Simulation summary

* InAlP2 [Pmmn]: DFT-PBEsol conventional cell volume 145.4 Å³, number of formula units Z 2
* LuRuO4 [P21212, no. 18]: DFT (r2SCAN) conventional cell volume 143.5 Å³, number of formula units Z 2